DFT results

B_{i}^{0} in Rh2Pd (P-3m1) (Pd-rich environment, 27 atoms per supercell) was studied in PBEsol, where its formation energy equals -0.39 eV.

Within MACE-MPA-0 (machine-learned potential), V_{Ir}^{0} (4-fold site) in Sr2Ir3AgGa4 (P-4m2) (30-atom supercell, elemental reference states) is found to have a formation energy of 0.72 eV.

Within AM05, V_{H}^{0} (2-fold site) in BaCa2Ti2H14 (I4/mmm) (38-atom supercell, elemental reference states) (remark: doubtful: it includes the strain energy of another functional's geometry) is found to have a formation energy of 0.85 eV.

V_{Ca}^{0} (site 3 of 3) in Ca5Mg (P4/mmm) (Ca-rich environment, 24 atoms per supercell) was studied in PBEsol, where its formation energy equals 1.19 eV.

Within SevenNet-0 (machine-learned potential), V_{O}^{0} (4-fold site) in NaSc2BiO6 (R3) (40-atom supercell, elemental reference states) is found to have a formation energy of 1.57 eV.

Within SevenNet-l3i5 (machine-learned potential), O_{i}^{0} in Na2AgSbCl6 (R3) (40-atom supercell, elemental reference states) is found to have a formation energy of 0.75 eV.

H_{i}^{0} in HfTiSi4 (Pmma) (48-atom supercell, elemental reference states) was studied in r2SCAN+D3(BJ)-ATM, where its formation energy equals 1.11 eV.

Al_{Ir}^{0} in Ir2Al3 (P-3m1) (Al-rich environment, 45 atoms per supercell) was studied in optB88-vdW (remark: doubtful: it includes the strain energy of another functional's geometry), where its formation energy equals -1.09 eV.